Simulation summary

- Fe2Ni (Cmmm): PBEsol+SOC (remark: another spin order may be lower) net moment m per formula unit 5.39 μB
- trigonal ZnCsPO$_{4}$ (P$\bar{3}$, No. 147): DFT-r2SCAN total spin moment per formula unit 0.00 μB
- Heusler SnRu$_{2}$Mn: r2SCAN+rVV10 (remark: not the ground state) net moment per formula unit 3.19 μB
- Mn2Fe5Pd (Imm2): DFT-r2SCAN (remark: not the ground state) total spin moment 20.03 μB/formula unit
- LiSrAs (Pnma): r2SCAN+rVV10 magnetic moment 0.00 μB/formula unit
- Fe3Co2Ni (P4/mmm): DFT-PBEsol total spin moment per formula unit 12.38 μB
- monoclinic Mn$_{3}$O$_{10}$Se$_{3}$ (C2/m, No. 12): DFT-r2SCAN (remark: the magnetic order is undecided) total spin moment per formula unit 3.27 μB
- tetragonal Zn$_{2}$PdMg (I4/mmm, No. 139): DFT-r2SCAN total spin moment 0.00 μB/formula unit